First-principles data

1. PbCsCl3 in Amm2, #38: PBE cell volume 734.0 Å³, number of atoms in the cell 20
2. BaSrWAlO6 in F-43m: PET-MAD-S 1.6 (machine-learned potential) cell volume (Z = 4) 480.3 Å³
3. La2Pd5Pt7Sb2 in Fmm2: PBEsol cell volume 1093 Å³, number of atoms in the cell 64
4. Hf2GeSb3 in P-4m2, #115: r2SCAN cell volume 133.5 Å³, number of atoms in the cell 6
5. HfRuN in P4/nmm: OFR2 cell volume (6 atoms) 74.19 Å³
6. CaCu8Sn3 in P3m1: r2SCAN cell volume (Z = 1) 185.8 Å³
7. Cd4SSe2Te in P3m1, #156: PBEsol cell volume 229.3 Å³, number of formula units Z 1
8. InNb15 in Pm-3m, #221: PET-OMat-S (machine-learned potential) cell volume (Z = 1) 296.7 Å³
9. Au2ZnRh2Y3 in Ama2, #40: PBEsol cell volume (Z = 4) 637.6 Å³
10. Zr3Ir in I-42m: r2SCAN cell volume 665.3 Å³, number of formula units Z 8, volume per atom 20.79 Å³
11. CuPd2Mg in P4/mmm, #123: r2SCAN cell volume 56.80 Å³, number of formula units Z 1, volume per atom 14.20 Å³
12. Ba2Sr2Li3AgAs4 in Imm2: PET-MAD-S 1.6 (machine-learned potential) cell volume 617.5 Å³, number of atoms in the cell 24, volume per atom 25.73 Å³
13. Zr3SnO8 in P-43m: PBEsol cell volume 133.4 Å³, number of atoms in the cell 12, volume per atom 11.11 Å³
14. Hf3TaC4 in Cmmm: optB88-vdW cell volume 191.9 Å³, number of formula units Z 2
15. ZrSrO3 in Imma, #74: SevenNet-l3i5 (machine-learned potential) cell volume 287.8 Å³, number of formula units Z 4
16. AlY2CaO in P4/mmm, #123: HSE06 cell volume (Z = 1) 106.3 Å³